With r2SCAN, we obtain for monoclinic CaNb2O6 (C2/m) an average self-force constant of Ca of 107 N/m, an average self-force constant of Nb of 589 N/m and an average self-force constant of O of 232 N/m.